First-principles data

According to r2SCAN+rVV10, Cs2Zn3SnAs4 [No. 21] has a unit cell volume of 532.8 Å³ and a number of atoms in the cell of 20. According to DFT (r2SCAN), Ag2HgSiSe2Te2 [Pm] has a unit cell volume (Z = 2) of 456.4 Å³. At the DFT (LDA) level, Ti2VC2Si [No. 187] shows a unit cell volume of 132.1 Å³ and a number of formula units Z of 2. According to DFT (r2SCAN), SrIn2 [No. 194] has a unit cell volume (Z = 2) of 178.7 Å³ and a volume per atom of 29.78 Å³. At the DFT (r2SCAN) level, LaSc2O4 [No. 63] shows a unit cell volume (Z = 4) of 356.4 Å³ and a volume per atom of 12.73 Å³. At the r2SCAN+rVV10 level, ScSbTe3 [No. 160] shows a unit cell volume (hexagonal axes) of 467.4 Å³ and a number of formula units Z of 3. At the DFT (r2SCAN) level, InTa3N6 [Pbcm] shows a unit cell volume of 502.0 Å³ and a number of formula units Z of 4. At the DFT (r2SCAN) level, Zr2PdAg3In2 [No. 115] shows a unit cell volume (8 atoms) of 151.0 Å³ and a volume per atom of 18.87 Å³.